| compound | symmetry | functional | result |
|---|---|---|---|
| SrPtN | P4/mmm | r2SCAN | mean atoms-in-molecules (AIM) charge on Sr 1.49 e; mean atoms-in-molecules (AIM) charge on Pt -0.21 e; mean atoms-in-molecules (AIM) charge on N -1.27 e |
| C5H4O3N2 | Cmc21 | r2SCAN+rVV10 | distance to the convex hull 159 meV per atom; E_coh 5.21 eV per atom; density ρ 1.84 g/cm^3 |
| Mn4TiS8 | R-3m | r2SCAN + SOC | magnetocrystalline anisotropy constant 0.13 MJ/m³; magnetocrystalline energy 0.039 meV per magnetic atom; magnetic anisotropy field H_K 1.1 T; hardness parameter κ 1.39; upper bound on (BH)_max 17 kJ/m³; spin-only saturation magnetization μ₀M_s 0.29 T |
| BiPd2O4 | P-1 | HSE06 + SOC | thermopower S at 300 K (undoped, direction of third-highest electrical conductivity) -524 uV/K; thermopower S at 600 K (undoped, direction of third-highest electrical conductivity) -346 uV/K; thermopower S at 900 K (undoped, direction of third-highest electrical conductivity) -268 uV/K |